Simulation summary

* CN₃NbZr₃ (space group Amm2): PBEsol+DMFT largest persistent d-electron local moment in the paramagnet 0.120 Bohr magnetons, largest instantaneous d-shell moment m_inst 1.624 Bohr magnetons, quasiparticle mass renormalisation 1.053
* O₃Pb₂ (space group P2₁/c), on the r2SCAN structure: evGW0 calculated smallest valence-to-conduction band separation at the same k-point 2.40 eV
* CdHgS₂ (space group Cm): r²SCAN0 atomic volume 25.3 A^3/atom
* Ru₃Si (space group P4/mmm): r2SCAN density ρ 10.58 g/cm³, energy relative to competing phases 126 meV atom⁻¹, energy of cohesion 6.09 eV per atom, DOS at the Fermi level 0.65 per eV per atom